{"formula": "ordered Mg0.25Cd0.25Zn0.5Te", "sg": "I-42m, No. 121", "xc": "r²SCAN and r²SCAN+rVV10", "remark": "signs depend on the cell's orientation", "electrons' part of the Pockels coefficient (r63) [pm/V]": -3.28, "electrons' part of the Pockels coefficient (r41) [pm/V]": -3.29}
{"formula": "SrPdZnSb2", "sg": "P4/nmm, No. 129", "xc": "r²SCAN", "colour CIELAB (L*)": 69, "colour CIELAB (a*)": 5, "colour CIELAB (b*)": -9, "colour CIELAB (C*)": 10}
{"formula": "CoPt3O8", "sg": "R-3m, No. 166", "case": "at 300 K", "xc": "r²SCAN+rVV10", "cubic forces at classical thermal displacements percent of harmonic": 11, "four phonon percent of heat carrying phonons scattering": 4, "tunnelling percent of conductivity": 0.00}
{"formula": "Zr2BiAs", "sg": "R-3m, No. 166", "xc": "r²SCAN", "nearest neighbours (Zr–As) [Å]": 2.68, "nearest neighbours (Zr–Bi) [Å]": 3.06}
{"formula": "LaCuTc2O6", "sg": "P4_2/nmc, No. 137", "xc": "r²SCAN+U", "volume [Å³ per atom]": 11.6}
{"formula": "MgMn3O7", "sg": "R-3, No. 148", "case": "at 600 K", "xc": "r²SCAN+U", "lattice thermal conductivity [W/(m K)]": 15, "isotopically pure lattice thermal conductivity [W/(m K)]": 15, "lattice thermal conductivity in 100 nm grains [W/(m K)]": 9.5, "lattice thermal diffusivity [mm²/s]": 4.4, "isochoric heat capacity [MJ/(m³ K)]": 3.45, "heat capacity weighted anharmonic linewidth percent of frequency": 1.5}
{"formula": "Cd2PAt", "sg": "I-42d", "xc": "r²SCAN+rVV10", "mean Bader charge (Cd) [e]": 0.62, "mean Bader charge (P) [e]": -0.80, "mean Bader charge (At) [e]": -0.44}
{"formula": "ordered Hg0.25Cd0.75Se0.5Te0.5", "sg": "R3m, No. 160", "xc": "r²SCAN+rVV10", "remark": "doubtful: it includes the strain energy of another functional's geometry", "formation energy [eV per atom]": -0.49}
{"formula": "Y5SbTe4", "sg": "I4/mmm, No. 139", "xc": "r²SCAN", "net magnetic moment [μB per atom]": 0.00}
{"formula": "C6H18SSi2", "sg": "C2/c, No. 15", "xc": "HSE", "computed least direct gap [eV]": 5.87, "computed band gap with spin-orbit coupling [eV]": 5.87}
{"formula": "SrAg2Sn2", "sg": "C2/m", "xc": "r²SCAN", "mean Bader basin volume (Sr) [Å³]": 21.1, "mean Bader basin volume (Ag) [Å³]": 24.0, "mean Bader basin volume (Sn) [Å³]": 29.7}
{"formula": "CsCuBeS2", "sg": "Cmme, No. 67", "xc": "r²SCAN", "field gradient Vzz (Cs) [×10²¹ V/m²]": 4.45, "field gradient's asymmetry (Cs)": 0.94, "quadrupole coupling size (Cs) [MHz]": 0.369, "highest NQR line (Cs) [MHz]": 0.072, "field gradient Vzz (Cu) [×10²¹ V/m²]": -10.7, "field gradient's asymmetry (Cu)": 0.28}
{"formula": "cubic perovskite strontium titanate", "xc": "r²SCAN, at 0 K, by one route", "spontaneous polarisation [μC/cm²]": 0}
{"formula": "Y2ZnTiO6", "sg": "R-3, No. 148", "xc": "MS-B86bl", "formation energy [eV per atom]": -2.86}
{"formula": "La3AgN3", "sg": "P4/mmm", "xc": "r²SCAN", "absorption of a small sphere in water (400 to 700 nm) [μm²/μm³]": 8.2, "absorption of a small sphere in water (700 to 1350 nm) [μm²/μm³]": 14}
{"formula": "SrMg5Sb4", "sg": "P-3m1, No. 164", "xc": "HSE06 + spin-orbit coupling", "undoped Seebeck coefficient (600 K) [μV/K]": -155, "undoped Seebeck coefficient (900 K) [μV/K]": -164}
{"formula": "Co2Ni2Ir5", "sg": "C2/m, No. 12", "xc": "r²SCAN", "shear modulus [GPa]": 139, "Young's modulus [GPa]": 359, "Poisson ratio": 0.29, "density [g/cm³]": 17.1, "hydrostatic bulk modulus [GPa]": 283, "universal anisotropy index": 0.65}
{"formula": "Ag3HgBr2F6", "sg": "C2/m, No. 12", "xc": "r²SCAN", "energy above hull [meV/atom]": 69, "cohesive energy [eV/atom]": 2.50, "density [g/cm³]": 5.72, "formation energy with spin-orbit coupling [eV/atom]": -1.082}
{"formula": "K4MnNp3Te8", "sg": "R-3m, No. 166", "xc": "r²SCAN+rVV10", "magnetisation [T]": 0.33, "spin polarisation at Fermi level [%]": 100}
{"formula": "Pa2Br8Cl", "sg": "C2/m", "xc": "HSE", "sizes of the largest moments within atomic spheres (Pa) [μB]": 0.49}
{"formula": "Pd4Pt3Zn2", "sg": "C2/m, No. 12", "xc": "r²SCAN", "elastic constant (C11) [GPa]": 245, "elastic constant (C12) [GPa]": 170, "elastic constant (C13) [GPa]": 178, "elastic constant (C22) [GPa]": 248, "elastic constant (C23) [GPa]": 179, "elastic constant (C33) [GPa]": 239}
{"formula": "ScNb3Fe8", "sg": "R3m, No. 160", "xc": "r²SCAN", "electrons per atom (filled shells, Sc 3d)": 1.9, "band centre from the Fermi level (filled shells, Sc 3d) [eV]": -2.13, "electrons per atom (filled shells, Nb 4d)": 4.4, "band centre from the Fermi level (filled shells, Nb 4d) [eV]": -2.29, "electrons per atom (filled shells, Fe 3d)": 6.7, "band centre from the Fermi level (filled shells, Fe 3d) [eV]": -2.60}
{"formula": "Sr2Pd3GeSb4", "sg": "P-4m2, No. 115", "xc": "r²SCAN", "electrons per atom (filled shells, Pd 4d)": 9.4, "band centre from the Fermi level (filled shells, Pd 4d) [eV]": -3.33, "electrons per atom (filled shells, Ge 4s)": 1.7, "band centre from the Fermi level (filled shells, Ge 4s) [eV]": -8.34, "electrons per atom (filled shells, Ge 4p)": 2.7, "electrons per atom (filled shells, Sb 5s)": 1.7}
{"formula": "Pbca HfO2(010) on Im-3m Ta(100)", "xc": "r²SCAN+rVV10", "remark": "this method missed its lab check", "static permittivity of the film's bulk crystal along the normal": 22.4, "electronic permittivity of the film's bulk crystal along the normal": 4.88}